{"formula": "CoNSe", "sg": "C2/m, No. 12", "xc": "r2SCAN+rVV10", "energy above the ground-state hull [meV per atom]": 97, "cohesive energy [eV atom⁻¹]": 4.28, "density of states at the Fermi energy [per eV per atom]": 0.42, "Sommerfeld constant without mass enhancement [mJ/(mol K²)]": 3.00, "calculated density [g/cm³]": 4.28}